formula & symmetry & functional & d$_{interlayer}$ (bulk) [angstrom] & nearest atom-pair distance across the interlayer gap [angstrom] \\
\hline
Zn(H2PO2)2 & Pmma & r2SCAN+rVV10 & 7.23 & 2.58 \\
SbTeSe$_{4}$ & P2/m & r2SCAN+rVV10 & 6.20 & 3.54 \\